Al2SiO4(OH)2 (Pnma) by HSEsol => cell volume V 349.8 Å³, number of atoms in the cell 44
Hg2SnGeP4 (I-4) by PBEsol => cell volume V 376.7 Å³, number of formula units Z 2
Na2LiN (Fm-3m) by r2SCAN => cell volume V 207.0 Å³, number of formula units Z 4
B3AlP2As2 (R3m, #160) by GFN1-xTB (tight binding) => cell volume V (hexagonal axes) 347.3 Å³, number of atoms in the cell 24, volume per atom 14.47 Å³